Simulation summary

Q: What does r2SCAN meta-GGA give for BaIr4B4 (P42/n)?
A: The absorptive part of the interband relative permittivity at 0.5 eV is 19, the absorptive part of the interband relative permittivity at 0.75 eV is 17, the absorptive part of the interband relative permittivity at 1 eV is 27, the absorptive part of the interband relative permittivity at 1.25 eV is 23, the absorptive part of the interband relative permittivity at 1.5 eV is 17 and the absorptive part of the interband relative permittivity at 2 eV is 16.